Simulation summary

ordered CdSiAs1.5P0.5 [C2] / DFT (r2SCAN) / static dielectric constant: 13.4
CGe4Sn [Cm], substitutional In impurity at the Ge site (In_Ge) (next to 1 C), with 4.17% indium / DFT (r2SCAN) / lattice constant a: 12.94 Å / lattice constant b: 3.790 Å / lattice constant c: 5.554 Å / mean distance from the doped site to its nearest neighbour: 2.184 Å / change in volume per atom: 1.113 %
CoGeNi2 [P4/mmm] / DFT (r2SCAN) / largest spin moment within a sphere: 1.63 μB
Sr2Rh12As7 [P-6] / DFT (r2SCAN) / volume: 16.1 Å³/atom
Ruddlesden–Popper Ba3O7Zr2 / hybrid DFT (HSE06) / calculated least direct gap: 4.85 eV / calculated band gap with spin-orbit coupling: 4.69 eV
CsF4NbNiO2 [C2] / r2SCAN+U / mean Bader basin volume (Cs): 38.1 Å³ / mean Bader basin volume (Ni): 8.8 Å³ / mean Bader basin volume (Nb): 9.0 Å³ / mean Bader basin volume (O): 15.6 Å³ / mean Bader basin volume (F): 14.4 Å³
AlBa2NbO6 [Fm-3m], substitutional F impurity at the O site (F_O) / r2SCAN with HSE06 band edges (remark: further charges may be stable) / emission width at 300 K (hole capture at charge 0): 0.67 eV
Cl2HK [I4/mcm] / SevenNet-0 (machine-learned potential) / lowest optical phonon at the zone centre (negative if imaginary): -836.9 cm⁻¹
CdO3Pb [R-3] / DFT (LDA) (remark: doubtful: it includes the strain energy of another functional's geometry) / formation energy: -1.31 eV/atom
BLaNNi [P4/nmm], (001) facet, N termination above La / DFT (r2SCAN) / tensile surface stress averaged over directions: 3.7 N/m
MoP2 [Cmc21] / HSE06 + spin-orbit coupling / undoped conductivity over relaxation time (a, 300 K): 61 ×10¹⁸ per Ω m s / undoped conductivity over relaxation time (a, 600 K): 62 ×10¹⁸ per Ω m s / undoped conductivity over relaxation time (a, 900 K): 64 ×10¹⁸ per Ω m s / undoped conductivity over relaxation time (b, 300 K): 44 ×10¹⁸ per Ω m s / undoped conductivity over relaxation time (b, 600 K): 46 ×10¹⁸ per Ω m s / undoped conductivity over relaxation time (b, 900 K): 48 ×10¹⁸ per Ω m s
C14H14CdCl2N2O [P-1] / r2SCAN+rVV10 / nearest neighbours (H–C): 1.08 Å / nearest neighbours (N–C): 1.29 Å / nearest neighbours (C–O): 1.33 Å / nearest neighbours (C–C): 1.38 Å / nearest neighbours (N–Cd): 2.24 Å / nearest neighbours (Cd–Cl): 2.39 Å
GaP/Si(001) heterojunction with As replacing an interfacial Si atom, 1.69×10¹⁴ atoms/cm² / hybrid DFT (HSE06) / segregation energy (from the interior of Si): -0.11 eV
elpasolite F6FeNaRb2 / r2SCAN+U / gap slope with pressure: -5.0 meV/GPa / calculated gap slope with log volume: 0.24 eV / calculated least direct gap slope with log volume: 0.24 eV / log moment slope with log volume: 0.00 / hydrostatic bulk modulus: 47.8 GPa
Au2Ca4Rh [R-3m] / DFT (r2SCAN) / width of hyperbolic range: 0.00 eV / mean interband ε2 from 800 to 2500 nm: 40
Cu2CoGeSe4 [I-42m] / r2SCAN shifted to the HSE06 gap / calculated onset above band gap: 0.18 eV / onset of direct absorption at 10 per μm: 1.66 eV / direct absorption at 589 nm: 36 per μm / efficiency of an ideal solar cell 0.5 μm thick by direct absorption: 28.1 %